{"compound": "ClCuHgP", "space_group": "No. 12", "method": "r2SCAN+rVV10", "unit cell volume (Z = 4) [Å³]": 378.2, "volume per atom [Å³]": 23.64}
{"compound": "CuAu-ordered Ga2AsSb", "space_group": "P-4m2", "method": "PET-OMAD-S+D3(BJ) (machine-learned potential)", "unit cell volume [Å³]": 98.62, "number of formula units Z": 1}
{"compound": "F6K2NaZn", "space_group": "No. 87", "method": "WC", "unit cell volume (20 atoms) [Å³]": 290.1}
{"compound": "layered LiRhO2", "space_group": "R-3m", "method": "DFT (r2SCAN)", "unit cell volume (hexagonal axes) [Å³]": 112.8, "number of atoms in the cell": 12}
{"compound": "antiperovskite Ba3OSn", "space_group": "No. 221", "method": "DFT (r2SCAN)", "unit cell volume (5 atoms) [Å³]": 163.6}
{"compound": "CoFeGaRu", "space_group": "No. 131", "method": "DFT (PBEsol)", "unit cell volume (8 atoms) [Å³]": 97.65}
{"compound": "CoF4Ni", "space_group": "No. 65", "method": "CHGNet 0.3.0 (machine-learned potential)", "unit cell volume [Å³]": 142.2, "number of formula units Z": 2, "volume per atom [Å³]": 11.85}
{"compound": "Ag3Au5Li3", "space_group": "No. 8", "method": "PET-OMAD-S (machine-learned potential)", "unit cell volume [Å³]": 350.0, "number of atoms in the cell": 22, "volume per atom [Å³]": 15.91}
{"compound": "BrOSb", "space_group": "No. 40", "method": "r2SCAN+D4", "unit cell volume [Å³]": 298.3, "number of atoms in the cell": 12, "volume per atom [Å³]": 24.86}
{"compound": "K2S", "space_group": "No. 225", "method": "WC", "unit cell volume (Z = 4) [Å³]": 393.1, "volume per atom [Å³]": 32.76}
{"compound": "Nb12O29", "space_group": "C2/m", "method": "r2SCANh", "unit cell volume [Å³]": 1146, "number of formula units Z": 2, "volume per atom [Å³]": 13.97}
{"compound": "B2CrW", "space_group": "No. 38", "method": "DFT (PBE)", "unit cell volume (8 atoms) [Å³]": 75.90}
{"compound": "KPF6", "space_group": "R-3", "method": "hybrid DFT (HSE06)", "remark": "doubtful", "unit cell volume (hexagonal axes, Z = 3) [Å³]": 336.7, "volume per atom [Å³]": 14.03}
{"compound": "cubic Sr2NiWO6", "space_group": "Fm-3m", "method": "DFT (LDA)", "remark": "doubtful: the run may have ended in a false, metastable or unconverged electronic or spin state", "unit cell volume (Z = 4) [Å³]": 465.3}
{"compound": "Al3B4NdO12", "space_group": "No. 155", "method": "DFT (PBE)", "unit cell volume (hexagonal axes, 60 atoms) [Å³]": 567.6, "volume per atom [Å³]": 9.460}
{"compound": "Zn4S3Te", "space_group": "P-4m2", "method": "DFT (r2SCAN)", "unit cell volume [Å³]": 173.0, "number of formula units Z": 1, "volume per atom [Å³]": 21.63}